monoclinic CaBi₂Ta₂O₉ in C2/m, No. 12 by DFT-r2SCAN -> 46 component of the elastic stiffness tensor in Voigt notation -20.3 GPa
monoclinic RbInCrCl₆ in C2, No. 5 by r²SCAN+U+rVV10 -> first-neighbor distance r(Cr–Cl) 2.40 Å, first-neighbor distance r(In–Cl) 2.47 Å, first-neighbor distance r(Rb–Cl) 3.23 Å